DFT results

crystal; symmetry; method; result
La4Ni2Rh; Fdd2, #43; DFT (r2SCAN); "superconducting gap parameter Δ 1.5 meV; spread in the pairing gap Δ 22 %; London magnetic penetration depth 140 nm; superconducting coherence length 13 nm; renormalized Sommerfeld coefficient γ0(1 + λep) 38 mJ/(K² mol of formula units); DOS at EF summed over both spin channels 0.97 per eV per atom"
Pd20Te7; R-3; DFT (PBEsol); "superconducting gap parameter Δ 0.096 meV; London magnetic penetration depth 100 nm; superconducting coherence length 400 nm; renormalized Sommerfeld coefficient γ0(1 + λep) 46 mJ/(K² mol of formula units); DOS at EF summed over both spin channels 0.48 per eV per atom; ħΩ_p 2.4 eV"
LaRu2B2; Fddd, #70; DFT (r2SCAN); "superconducting gap parameter Δ 0.047 meV; London magnetic penetration depth 85 nm; superconducting coherence length 1100 nm; renormalized Sommerfeld coefficient γ0(1 + λep) 6.2 mJ/(K² mol of formula units); DOS at EF summed over both spin channels 0.38 per eV per atom; ħΩ_p 2.8 eV"
SrPtGe3; I4mm, #107; DFT (r2SCAN); "superconducting gap parameter Δ 0.073 meV; London magnetic penetration depth 50 nm; superconducting coherence length 1600 nm; renormalized Sommerfeld coefficient γ0(1 + λep) 4.9 mJ/(K² mol of formula units); DOS at EF summed over both spin channels 0.29 per eV per atom; ħΩ_p 4.8 eV"
Zr10Ga6C; P-31m, #162; DFT (r2SCAN); "superconducting gap parameter Δ 0.49 meV; spread in the pairing gap Δ 47 %; London magnetic penetration depth 110 nm; superconducting coherence length 59 nm; renormalized Sommerfeld coefficient γ0(1 + λep) 50 mJ/(K² mol of formula units); DOS at EF summed over both spin channels 0.75 per eV per atom"
SrIrGa6; P4/mmm, #123; PBEsol+SOC; "superconducting gap parameter Δ 0.14 meV; London magnetic penetration depth 49 nm; superconducting coherence length 720 nm; renormalized Sommerfeld coefficient γ0(1 + λep) 9.6 mJ/(K² mol of formula units); DOS at EF summed over both spin channels 0.34 per eV per atom; ħΩ_p 5.0 eV"
Ca2Pt3Si; R-3m, #166; DFT (r2SCAN); "superconducting gap parameter Δ 0.12 meV; spread in the pairing gap Δ 92 %; London magnetic penetration depth 48 nm; superconducting coherence length 720 nm; renormalized Sommerfeld coefficient γ0(1 + λep) 9.2 mJ/(K² mol of formula units); DOS at EF summed over both spin channels 0.44 per eV per atom"
HgSb2; P-3m1, #164; DFT (r2SCAN); "superconducting gap parameter Δ 0.37 meV; spread in the pairing gap Δ 30 %; London magnetic penetration depth 52 nm; superconducting coherence length 320 nm; renormalized Sommerfeld coefficient γ0(1 + λep) 3.7 mJ/(K² mol of formula units); DOS at EF summed over both spin channels 0.30 per eV per atom"
Ti4MoIr3; I4/mmm, #139; DFT (r2SCAN); "superconducting gap parameter Δ 0.11 meV; London magnetic penetration depth 61 nm; superconducting coherence length 530 nm; renormalized Sommerfeld coefficient γ0(1 + λep) 15 mJ/(K² mol of formula units); DOS at EF summed over both spin channels 0.55 per eV per atom; ħΩ_p 3.9 eV"
YZnSn2; P4/nmm, #129; PBEsol+SOC; "superconducting gap parameter Δ 0.20 meV; spread in the pairing gap Δ 45 %; London magnetic penetration depth 52 nm; superconducting coherence length 460 nm; renormalized Sommerfeld coefficient γ0(1 + λep) 6.3 mJ/(K² mol of formula units); DOS at EF summed over both spin channels 0.40 per eV per atom"
WRu3; P6_3/mmc, #194; DFT (r2SCAN); "superconducting gap parameter Δ 1.5 meV; spread in the pairing gap Δ 43 %; London magnetic penetration depth 48 nm; superconducting coherence length 30 nm; renormalized Sommerfeld coefficient γ0(1 + λep) 20 mJ/(K² mol of formula units); DOS at EF summed over both spin channels 1.12 per eV per atom"
Ti2GeN; P6_3/mmc, #194; DFT (r2SCAN); "superconducting gap parameter Δ 0.20 meV; spread in the pairing gap Δ 81 %; London magnetic penetration depth 46 nm; superconducting coherence length 380 nm; renormalized Sommerfeld coefficient γ0(1 + λep) 6.7 mJ/(K² mol of formula units); DOS at EF summed over both spin channels 0.48 per eV per atom"
eta-Ti3N2; -; DFT (r2SCAN); "superconducting gap parameter Δ 0.018 meV; London magnetic penetration depth 80 nm; superconducting coherence length 2700 nm; renormalized Sommerfeld coefficient γ0(1 + λep) 5.5 mJ/(K² mol of formula units); DOS at EF summed over both spin channels 0.35 per eV per atom; ħΩ_p 2.8 eV"